Calculated properties

Within r2SCANh, Ca8Ta11PO38 [P2] is found to have a total magnetic moment of 0.00 μB per formula unit. Within r²SCAN, LiTi2In3 [P4/mmm] is found to have a magnetic moment of 0.00 μB/formula unit.